ZrNb$_2$Al (space group Cmcm) was studied in DFT (r2SCAN), where its g(E$_F$) equals 1.02 per eV per atom.

Electrons in BaYS2F (space group P4/mmm) was studied in HSE06 + SOC, where its 300 K Seebeck coefficient when doped to 1e+18 carriers per cubic centimeter equals -402 μV K⁻¹, its 300 K Seebeck coefficient when doped to 1e+19 carriers per cubic centimeter equals -212 μV K⁻¹ and its 300 K Seebeck coefficient when doped to 1e+20 carriers per cubic centimeter equals -68 μV K⁻¹.

Within DFT (r2SCAN), Ba$_2$MgPd$_2$ (space group C2/m) is found to have an avg. Bader vol. (Ba) of 30.8 Å^3, an avg. Bader vol. (Mg) of 9.7 Å^3 and an avg. Bader vol. (Pd) of 37.3 Å^3.

ZrFeP (space group Pnma) was studied in DFT (r2SCAN), where its ρλ product along the least favorable axis equals 37.8 ×10⁻¹⁶ Ω m².

Within DFT (r2SCAN), Y$_4$Zr$_3$O$_{12}$ (space group P-1) (at 300 K) is found to have a κ$_{ph}$ of 6.4 W m⁻¹ K⁻¹, a lattice contribution to thermal conductivity in the isotopically pure limit of 6.4 W m⁻¹ K⁻¹, a lattice thermal conductivity κ$_L$ for 100 nm grains of 4.2 W m⁻¹ K⁻¹, a lattice component of thermal diffusivity of 2.6 mm²/s, a C$_V$ of 2.45 MJ/(m³ K) and a heat-capacity-weighted phonon–phonon linewidth in per cent of frequency of 2.1.

Within DFT (r2SCAN), AgGeBO$_4$ (space group I-4) is found to have a conduction-band density-of-states effective mass of 0.41 m₀, an effective density of states in the conduction band at 300 K of 6.5e+18 per cm³, an energy separation to the next conduction band of 4.52 eV, a hole mass of 3.9 m₀, a valence-band density-of-states effective mass of 14 m₀ and a N$_v$ at 300 K of 1.4e+21 per cm³.

MnSe$_2$O$_5$ (space group Pbcn) was studied in r2SCAN+U and HSE06, where its electronic dielectric constant equals 3.49, its ionic contribution to the dielectric constant equals 5.71, its optical index n equals 1.87, its double refraction equals 0.061, its reflectivity below the band gap equals 0.092 and its electronic polarisability equals 12.5 Å³ per formula unit.

Within DFT (r2SCAN), Cs$_2$CrO$_4$ (cesium chromate) (space group Pnma) is found to have a slope of E$_g$ versus pressure of 6.1 meV/GPa, a calculated slope of E$_g$ versus the natural logarithm of volume of -0.15 eV, a calculated dE_g^dir/d ln V of -0.36 eV and a bulk modulus of 25.4 GPa.

epsilon-dititanium nitride (space group P4$_2$/mnm) was studied in hybrid DFT (HSE06), where its density of states within about 0.4 eV of the Fermi energy equals 0.352 states/eV per atom.

Within r2SCAN+rVV10, C19H15FO2 (space group P-1) is found to have a splitting of the top two valence bands of 0.01 eV.

A vacancy of O next to interstitial H in Si2N2O (space group Cmc21) was studied in hybrid DFT (HSE06) (remark: the atom fills the vacancy), where its spin magnetic moment in the +1 charge state equals 0 μ_B.

MnGe$_3$Br$_8$ (space group R-3m) was studied in r2SCAN+U+rVV10, where its energy offset ΔE to the next same-spin valence band equals 0.00 eV.

Zn$_4$P$_6$N$_{12}$Se (space group I-43m) was studied in DFT (r2SCAN), where its largest ω$_{LO}$ among the polar modes equals 1147 cm^-1.

RaCd$_2$P$_2$ (space group P-3m1) was studied in PET-MAD-S 1.6 (machine-learned potential), where its Voigt–Reuss–Hill shear modulus equals 24.38 GPa, its Young's modulus (Voigt–Reuss–Hill average) equals 62.83 GPa, its elastic stiffness c11 equals 85.19 GPa, its elastic stiffness c12 equals 30.71 GPa, its elastic stiffness c13 equals 25.99 GPa and its elastic stiffness c33 equals 112.2 GPa.

Within hybrid DFT (HSE06), S substituting for O (3-fold site) in CaH12O6Cl2 (space group P321) (1 in 12) is found to have a substitution energy of 3.29 eV.

Within r2SCAN+rVV10, K$_4$PdPtAs$_4$ (space group C2/m) is found to have a cell volume per atom of 27.4 Å^3/atom.